DFT results

Calculations on the Th2LaKTe4(01-15) surface in R-3m, rhombohedral with r²SCAN yield a work function φ of 2.62 eV. With r²SCAN with HSE06 band edges, we obtain for a Ti-site vacancy in ordered Ba0.875Sr0.125TiO3 in I4mm, tetragonal (multiplicity 8, Wyckoff letter c, fractional position 0.25, 0.25, 0.88) (remark: By its imaginary polar vibration the perfect crystal would distort at 0 K, and these numbers are for the undistorted form) a (+1/+2) charge transition level above the VBM of 0.30 eV and a (+1/+2) charge transition level below the CBM of 3.01 eV.